First-principles data

Within r²SCAN+rVV10, rubidium gadolinium scandium oxide (Rb2GdScO4) (space group P2/m) is found to have a magnetic moment of 0.00 μB/formula unit.